Simulation summary

Q: What does r²SCAN give for La₂FeRuAs₂O₂ (#115)?
A: The convex hull distance ΔE_hull is 40 meV atom⁻¹, the E_coh is 5.79 eV/atom, the D(EF) is 0.07 per eV per atom, the unenhanced Sommerfeld coefficient γ is 1.28 mJ/(mol K²) and the density ρ is 7.06 g/cm³.

Q: What does r²SCAN give for Cu₆Sn₅ in which Ag and In respectively replace 6 of 12 Cu and 5 of 10 Sn atoms?
A: The reaction volume change ΔV/V0 (elements → compound) is -2.31 %, the enthalpy of formation is -0.0244 eV/atom and the ΔE vs. competing phases is 0.027 eV/atom.

Task: estimate the r²SCAN result for amorphous Ti56Ta18Si14Zr12 (remark: a learned potential made the glass; some cells are partly ordered).
Answer: total DOS at the Fermi level 1 per eV per atom and bare Sommerfeld coefficient 2.9 ×10⁻⁴ k_B/K per atom

Task: estimate the r²SCAN result for the titanium niobium ruthenium boride TiNb₂Ru₅B₂ (#127).
Answer: convex hull distance ΔE_hull 0.0 meV atom⁻¹, E_coh 6.76 eV/atom, D(EF) 0.27 per eV per atom, unenhanced Sommerfeld coefficient γ 6.4 mJ/(mol K²) and density ρ 9.75 g/cm³